Computed values

H₆IrLi₃ (Pnma, no. 62), mobile electrons; HSE06+SOC; thermopower S with 1e+18 carriers/cm³ at 900 K -618 uV/K; thermopower S with 1e+19 carriers/cm³ at 900 K -420 uV/K; thermopower S with 1e+20 carriers/cm³ at 900 K -228 uV/K; thermopower S with 1e+21 carriers/cm³ at 900 K -77 uV/K
CaLa₅Mg₆ (Cmmm, no. 65); r2SCAN; elastic constant C11 68.1 GPa; elastic constant C12 0.5 GPa; elastic constant C13 26.4 GPa; elastic constant C22 62.0 GPa; elastic constant C23 28.7 GPa; elastic constant C33 41.9 GPa